First-principles data

Formula	Space group	System	experiment	Theory	Remark	Result
BaCaS2	R-3m	-	-	DFT-r2SCAN	-	ρ 3.594 g/cm3; ⟨dNN⟩ 2.982 angstrom; unit-cell parameter a 4.277 angstrom; lattice constant c 21.13 angstrom; average distance from the S site to its 6 nearest neighbors 3.037 angstrom
AlSrSiOx glass (Al:Sr:Si = 72:16:12)	-	-	-	a learned potential	-	mass density 3.109 g/cm3; total atomic number density 76.730 atoms/nm³; mean coordination number (CN) of cations 4.706
amorphous Fe80B15Zr5	-	-	-	DFT-r2SCAN	a learned potential made the glass	mass density 7.37 g/cm3
tetragonal GaVO₄	I4̄	-	-	r2SCAN+U	-	ρ 2.63 g/cm3; energy relative to competing phases 36 meV per atom
monoclinic Ho₄Ga₂AlSi₂	C2/m	-	-	DFT-r2SCAN	-	ρ 7.66 g/cm3; energy relative to competing phases 33 meV per atom; D(EF) 0.54 per eV per atom
SiAlOx glass (Si:Al = 70:30)	-	-	-	r2SCAN+rVV10	a learned potential made the glass	mass density 2.41 g/cm3
orthorhombic Mn₂TiO₅	Cmcm	-	-	r2SCAN+U	-	ρ 4.25 g/cm3; energy relative to competing phases 60 meV per atom
monoclinic Nb₂Te₂Se	P2₁/m	-	-	DFT-r2SCAN	-	ρ 6.33 g/cm3; energy relative to competing phases 54 meV per atom; cohesive energy Ec 4.65 eV atom⁻¹; D(EF) 0.30 per eV per atom
orthorhombic Pd₃B	Pnma	-	density 10.925 g/cm³ (X-ray)	DFT-r2SCAN	-	ρ 10.78 g/cm3; energy relative to competing phases -8 meV per atom; cohesive energy Ec 4.89 eV atom⁻¹; D(EF) 0.36 per eV per atom
monoclinic Mg₃BeO₄	Cm	-	-	DFT-r2SCAN	-	ρ 2.898 g/cm3; ⟨dNN⟩ 1.805 angstrom; unit-cell parameter a 10.98 angstrom; unit cell dimension b 3.189 angstrom; lattice constant c 5.479 angstrom; lattice angle β of the conventional cell 119.4 deg
orthorhombic Mg₂ZnS₂Te	Cmc2₁	-	-	DFT-r2SCAN	-	ρ 3.430 g/cm3; ⟨dNN⟩ 2.439 angstrom; unit-cell parameter a 12.23 angstrom; unit cell dimension b 7.161 angstrom; lattice constant c 6.760 angstrom; mean Te–neighbor distance (4 nearest neighbors) 2.710 angstrom
La2NiPd4As3	P-4m2	-	-	DFT-r2SCAN	-	ρ 8.60 g/cm3
hexagonal CsTaS₃	P6₃/mmc	-	-	r2SCAN+rVV10	-	ρ 5.04 g/cm3; energy relative to competing phases 35 meV per atom; cohesive energy Ec 5.01 eV atom⁻¹; D(EF) 0.24 per eV per atom
U4Co4GaAl	Pmmm	-	-	DFT-r2SCAN	-	ρ 12.63 g/cm3; energy relative to competing phases 100 meV per atom; cohesive energy Ec 4.87 eV atom⁻¹; D(EF) 0.98 per eV per atom
rhombohedral W₇Ni₆	R3̄m	-	-	DFT-r2SCAN	-	ρ 15.89 g/cm3; energy relative to competing phases 74 meV per atom; cohesive energy Ec 6.41 eV atom⁻¹; D(EF) 1.02 per eV per atom
CaFe2O4-type BaDy₂O₄	-	-	-	PBE0	-	ρ 8.05 g/cm3; energy relative to competing phases -19 meV per atom
trigonal ReCoCu₂AuGe	P3m1	-	-	DFT-r2SCAN	-	ρ 12.97 g/cm3; energy relative to competing phases 330 meV per atom; cohesive energy Ec 4.29 eV atom⁻¹; D(EF) 0.41 per eV per atom
orthorhombic Cu₅AlO₃S	Cmc2₁	NSP calculation	-	r2SCAN+rVV10	-	ρ 5.52 g/cm3; cohesive energy Ec 4.59 eV atom⁻¹
orthorhombic Y₂Cu₂Sn	Cmmm	-	-	DFT-r2SCAN	-	ρ 6.63 g/cm3; energy relative to competing phases 42 meV per atom; cohesive energy Ec 4.36 eV atom⁻¹; D(EF) 0.71 per eV per atom
pyrochlore Y₂Ge₂O₇	Fd3̄m	-	-	DFT-r2SCAN	-	ρ 5.93 g/cm3; energy relative to competing phases -48 meV per atom; cohesive energy Ec 6.12 eV atom⁻¹
triclinic Hg₄SiO₄	P1̄	-	-	r2SCAN+rVV10	-	ρ 9.62 g/cm3; energy relative to competing phases 20 meV per atom; cohesive energy Ec 3.36 eV atom⁻¹
rhombohedral SrFe₃(CO₃)₄	R3	-	-	r2SCAN+U	-	ρ 3.77 g/cm3
rhombohedral In₆AlAs₇	R3	-	-	r2SCAN+rVV10	-	ρ 5.40 g/cm3; energy relative to competing phases 2 meV per atom; cohesive energy Ec 3.33 eV atom⁻¹
Ca2AgMg	P21/m	-	-	DFT-r2SCAN	-	ρ 3.027 g/cm3; ⟨dNN⟩ 3.026 angstrom; unit-cell parameter a 6.494 angstrom; unit cell dimension b 4.980 angstrom; lattice constant c 7.740 angstrom; lattice angle β of the conventional cell 111.5 deg